Calculated properties

Within r2SCAN+rVV10, C16H13BrO2S [P-1] is found to have an average QTAIM atomic volume of C of 10.3 Å³, an average QTAIM atomic volume of H of 6.5 Å³, an average QTAIM atomic volume of O of 16.0 Å³, an average QTAIM atomic volume of S of 16.2 Å³ and an average QTAIM atomic volume of Br of 33.8 Å³.

uklonskovite (NaMg(SO4)F·2H2O) was studied in hybrid DFT (HSE06), where its calculated E_g equals 7.05 eV.

C12H19N3O2 [P-1] was studied in r2SCAN+rVV10, where its C44 equals 9.4 GPa, its C55 equals 9.5 GPa, its C66 equals 3.9 GPa, its C14 equals 1.9 GPa, its C15 equals -3.0 GPa and its C16 equals -1.1 GPa.

Within r2SCAN+U, MgMoO4Sc [Imma] is found to have a mean on-site force constant Φ_ii of Mg of 172 N/m, a mean on-site force constant Φ_ii of Sc of 261 N/m, a mean on-site force constant Φ_ii of Mo of 364 N/m and a mean on-site force constant Φ_ii of O of 201 N/m.

CaTaAsO6 [P-31c] was studied in DFT (r2SCAN), where its C11 equals 286 GPa, its C12 equals 138 GPa, its C13 equals 60.2 GPa, its C33 equals 125 GPa, its C44 equals 47.7 GPa and its C15 equals 16.7 GPa.

Within DFT-PBEsol, Mg4Se5Sn3Te2 [R3m] is found to have a cell volume per atom of 24.5 Å³/atom.

Within DFT (r2SCAN), high-temperature clinoenstatite (MgSiO3) [C2/c] is found to have a ΔE_hull of 7 meV/atom, a cohesive energy (E_coh) of 6.04 eV per atom and a calculated density of 3.10 g/cm3. Experiment gives MgSiO3 (enstatite, Pbca) a density of 3.194 g/cm³ (at STP).

HfN6Ta3 [P2_1/m] was studied in hybrid DFT (HSE06), where its calculated SOC-corrected band gap equals 0.00 eV.

Within DFT (r2SCAN), Nb2Ge [I4/mmm] is found to have a Nb 4d partial density of states at the Fermi level per eV per Nb atom of 0.63, a Ge 4s partial density of states at the Fermi level per eV per Ge atom of 0.011 and a Ge 4p partial density of states at the Fermi level per eV per Ge atom of 0.14.

Within r2SCAN with independent particles and r2SCAN+rVV10's gap, where absorption reaches 1 per μm, ClHg2P3 [C2/c] (gap: own, wavelength: 1550, thickness: 500) (remark: by direct transitions alone, 0.54 eV above the indirect gap) is found to have an absorption onset (α = 1 μm⁻¹) of 1.91 eV.

Ge4Pt2Rh [C2/m] was studied in DFT (r2SCAN), where its Fermi-level DOS including spin-orbit effects equals 0.22 per eV per atom.

Within DFT (r2SCAN), Hf2Si4Zr3 [P2_1/c] is found to have an average QTAIM atomic volume of Hf of 16.2 Å³, an average QTAIM atomic volume of Zr of 14.5 Å³ and an average QTAIM atomic volume of Si of 22.0 Å³.

Li2MgO4Pu [I-4m2] was studied in r2SCAN+U, where its d_NN(Mg–O) equals 2.08 Å, its d_NN(Pu–O) equals 2.18 Å and its d_NN(Li–O) equals 2.22 Å.

Within DFT (r2SCAN), Pd2Pt [I4/mmm] is found to have a calculated density of 15 g/cm3.

A Fe-for-Mo substitution in 3R-molybdenum(IV) selenide [R3m] was studied in r2SCAN+rVV10 with HSE06 band edges, where its (0/+1) thermodynamic transition level above the valence band edge equals 0.33 eV, its (0/+1) thermodynamic transition level below the conduction band edge equals 1.08 eV, its (-1/0) thermodynamic transition level above the valence band edge equals 0.63 eV, its (-1/0) thermodynamic transition level below the conduction band edge equals 0.78 eV, its (-2/-1) thermodynamic transition level above the valence band edge equals 1.08 eV and its (-2/-1) thermodynamic transition level below the conduction band edge equals 0.33 eV.

Within DFT (r2SCAN), CdInZr2 [Cmmm] is found to have a cell volume per atom of 21.6 Å³/atom.

Within DFT (r2SCAN), Ga3Hf4Pd [Pmm2] is found to have a small-sphere absorption in water over the 400–700 nm range of 19 μm²/μm³ and a small-sphere absorption in water over the 700–1350 nm range of 6.1 μm²/μm³.

CoRuY4 [I422] was studied in hybrid DFT (HSE06), where its cell volume per atom equals 23.9 Å³/atom.

Within DFT (r2SCAN), Ba7Sc6Al2O19 [P63/mmc] is found to have an electron effective mass of 1.20 m0.

Within r2SCAN+rVV10, Br6Na2PbSr [R3] is found to have an electron effective mass of 1.30 m0.

An Y-site vacancy in spinel MgS4Y2 [Fd-3m] (Δμ at the growth limit of lowest defect ΔH_f) was studied in r2SCAN with HSE06 band edges (remark: further charges may be stable), where its E_f(q = -3, E_F = E_VBM) equals 7.84 eV.

Bi3Mg2NbPt3 [Cc] was studied in DFT (r2SCAN), where its ρλ along the worst axis equals 745 ×10⁻¹⁶ Ω m².

Nb7Mo [P4/mmm] (+1.5% biaxial strain in the (110) plane) was studied in hybrid DFT (HSE06), where its cell volume per atom equals 17.6 Å³/atom.

Within DFT (r2SCAN), B2Eu3Pt7 [R-3m] is found to have a magnetization of 1.19 T and a spin polarisation P(E_F) of 64 %.